Simulation summary

We ran r2SCAN+rVV10 on ZrSi2(001)/ZrS2(0001) and found that its minimum atom–atom distance between film and substrate is 2.38 angstrom and its interface dipole Δ is -0.96 eV.

We ran r2SCAN+rVV10 on P4/mmm NbRu(110) on Cc Cu2GeSe3(010) and found that its minimum atom–atom distance between film and substrate is 2.44 angstrom and its interface dipole Δ is -0.205 eV.

When CsS(010)/Si(111) is calculated with r2SCAN+rVV10, the minimum atom–atom distance between film and substrate is 2.23 angstrom.

When NbP(001)/LaNi2(100) is calculated with r2SCAN+rVV10, the minimum atom–atom distance between film and substrate is 2.45 angstrom and the work function difference (NbP minus LaNi2) is 0.920 eV.